{"formula": "NbW2CN2", "sg": "P3m1", "xc": "PET-OMat-S (machine-learned potential)", "unit-cell volume [Å³]": 64.41, "number of atoms in the cell": 6}
{"formula": "cesium iodide (CsI)", "sg": "Fm-3m, No. 225", "xc": "MACE-MPA-0+D3(BJ) (machine-learned potential)", "volume of the conventional unit cell [Å³]": 443.5, "number of formula units Z": 4, "volume per atom [Å³]": 55.43}
{"formula": "Ca₂Ti₃Ge₄", "sg": "P2₁/c, No. 14", "xc": "DFT-r2SCAN", "unit cell volume [Å³]": 344.5, "number of formula units Z": 2}
{"formula": "ScAl₂B₅As₈", "sg": "Cm, No. 8", "xc": "DFT-PBEsol", "unit-cell volume [Å³]": 538.6, "number of atoms in the cell": 32, "volume per atom [Å³]": 16.83}
{"formula": "LiAlSi₂O₆", "sg": "C222, No. 21", "xc": "DFT-PBEsol", "unit cell volume (Z = 2) [Å³]": 263.5}
{"formula": "Ni8Ga", "sg": "I4/mmm", "xc": "DFT-r2SCAN", "conventional cell volume (Z = 2) [Å³]": 193.5}
{"formula": "monoclinic hafnium molybdate", "sg": "C2/c, No. 15", "xc": "DFT-PBEsol", "unit cell volume (Z = 4) [Å³]": 558.8}
{"formula": "Nb2RhAl3", "sg": "P63/mmc", "xc": "DFT-HSE06", "conventional cell volume (12 atoms) [Å³]": 183.4, "volume per atom [Å³]": 15.28}
{"formula": "In₂Al₂BP₅", "sg": "Cm, No. 8", "xc": "DFT-PBEsol", "cell volume (Z = 2) [Å³]": 401.7}
{"formula": "HfMn₂P₂", "sg": "I4/mmm, No. 139", "xc": "PET-OMat-S (machine-learned potential)", "unit cell volume (10 atoms) [Å³]": 131.1}
{"formula": "Mg15Hf15VRuB64", "sg": "P6/mmm", "xc": "DFT-r2SCAN", "unit cell volume [Å³]": 929.3, "number of formula units Z": 1}
{"formula": "Li₈Sr₂Al₂Sb₂Se₅", "sg": "R-3m, No. 166", "xc": "DFT-r2SCAN", "unit cell volume (hexagonal axes) [Å³]": 1288, "number of atoms in the cell": 57}
{"formula": "NbAu5", "sg": "P2/m", "xc": "MACE-MPA-0 (machine-learned potential)", "remark": "doubtful: it relaxed to a cell whose proportions differ from the given one's by over 8%", "volume of the unit cell [Å³]": 108.6, "number of atoms in the cell": 6}
{"formula": "HgTiSe2", "sg": "P-3m1", "xc": "r2SCAN+rVV10", "unit cell volume (Z = 1) [Å³]": 97.52}
{"formula": "Pb₂YAgSe₄", "sg": "Cmmm, No. 65", "xc": "DFT-r2SCAN", "unit cell volume [Å³]": 433.1, "number of atoms in the cell": 16}
{"formula": "CdZnSc₄O₈", "sg": "F-43m, No. 216", "xc": "DFT-PBEsol", "cell volume [Å³]": 693.4, "number of atoms in the cell": 56}
{"formula": "VW₂MoSi₈", "sg": "P4/mmm, No. 123", "xc": "DFT-PBEsol", "cell volume V [Å³]": 157.6, "number of formula units Z": 1}
{"formula": "YAl₄N₅", "sg": "R-3m, No. 166", "xc": "PET-OMat-S (machine-learned potential)", "unit cell volume (hexagonal axes) [Å³]": 289.1, "number of formula units Z": 3, "volume per atom [Å³]": 9.636}
{"formula": "Ti₄N₅", "sg": "Fmmm, No. 69", "xc": "DFT-r2SCAN", "unit cell volume (Z = 32) [Å³]": 3004}
{"formula": "Ta₅HfN₆", "sg": "P-62m, No. 189", "xc": "DFT-r2SCAN", "conventional cell volume [Å³]": 138.6, "number of atoms in the cell": 12, "volume per atom [Å³]": 11.55}
{"formula": "AgPt", "sg": "P4/mmm, No. 123", "xc": "DFT-PBEsol", "volume of the conventional unit cell (Z = 1) [Å³]": 31.43, "volume per atom [Å³]": 15.72}
{"formula": "AgNiCl₄", "sg": "P2/m, No. 10", "xc": "r2SCAN+U+rVV10", "volume of the conventional unit cell [Å³]": 129.7, "number of atoms in the cell": 6}
{"formula": "Al2PAs", "sg": "R3m", "xc": "PBE+D3(BJ)", "unit cell volume (hexagonal axes, 12 atoms) [Å³]": 258.6}
{"formula": "HfPd₂In", "sg": "P4/mmm, No. 123", "xc": "r2SCAN+SOC", "volume of the conventional unit cell (Z = 1) [Å³]": 72.29, "volume per atom [Å³]": 18.07}
{"formula": "SrPbHf₂O₆", "sg": "Cm, No. 8", "xc": "DFT-PBEsol", "unit cell volume [Å³]": 298.0, "number of atoms in the cell": 20}
{"formula": "ZrTaPtZn", "sg": "P4mm, No. 99", "xc": "MACE-MPA-0 (machine-learned potential)", "unit cell volume [Å³]": 69.95, "number of atoms in the cell": 4}
{"formula": "CoFeAl", "sg": "I4mm", "xc": "DFT-PBEsol", "unit cell volume (Z = 2) [Å³]": 68.34, "volume per atom [Å³]": 11.39}
{"formula": "Ho2GeSi", "sg": "Amm2", "xc": "DFT-r2SCAN", "unit-cell volume [Å³]": 173.1, "number of formula units Z": 2}
{"formula": "NaSrInF₆", "sg": "P-31c, No. 163", "xc": "DFT-r2SCAN", "cell volume (18 atoms) [Å³]": 286.4}
{"formula": "Yb6Cu22Zn", "sg": "Fm-3m", "xc": "DFT-r2SCAN", "cell volume (Z = 4) [Å³]": 1743}
{"formula": "Pb₂CGe", "sg": "P3m1, No. 156", "xc": "PET-OMat-S (machine-learned potential)", "conventional cell volume (Z = 2) [Å³]": 208.0}
{"formula": "LaSbS₂F₂", "sg": "Pmn2₁, No. 31", "xc": "PET-OMAD-S (machine-learned potential)", "conventional cell volume [Å³]": 229.6, "number of formula units Z": 2, "volume per atom [Å³]": 19.14}